DFT results

r2SCAN+rVV10 gives Ag₃KRb₂As₂ [R3̄m] a calculated direct band gap of 1.55 eV.
r2SCAN+U gives Mn7V5O16 [P21/c] a max. atomic-sphere spin moment ms of 4.01 μB, a mean spin-splitting energy over the uppermost 1 eV of the occupied bands of 0.008 eV and a mean spin splitting ⟨ΔEs⟩ of the empty bands (lowest 1 eV) of 0.007 eV.
DFT (r2SCAN) predicts that GaNi₂Zr₂Sb [I4̄2d] has an ab-plane hole mass of 1.3 mₑ and a mh* along c of 1.8 mₑ.
r2SCAN+rVV10 predicts that C₇H₁₀S₂ [Fdd2] has an E_f of -0.03 eV per atom.
DFT (r2SCAN) predicts that BeAl2S4 [I-4] has an energy above the ground-state hull of 8 meV per atom, an atomization energy per atom of 4.50 eV per atom and a density of 2.37 g/cm³.
DFT (r2SCAN) gives Co₈Nb [I4/mmm] a Nb 4d orbital occupancy per atom of 4.5, an occupied Nb 4d band centre relative to EF of -3.46 eV, a Co 3d orbital occupancy per atom of 7.8 and an occupied Co 3d band centre relative to EF of -2.85 eV.
DFT (r2SCAN) gives LaAlO₃ (LAO) [Cmcm] (evaluated at temperature T = 600 K) a lattice thermal conductivity (κl) along [100] of 1.9 W/m·K, a κL along b of 2.0 W/m·K and a LTC along the c-axis of 2.7 W/m·K.
DFT-LDA gives WMoGe₂Si₂ [C2/m] a DOS near EF (about ±0.2 eV) of 0.160 states/eV per atom.